r2SCAN run on bikitaite (LiAlSi2O6·H2O) (space group P1, #1) finished: valence-band separation Ev1 − Ev2 = 0.07 eV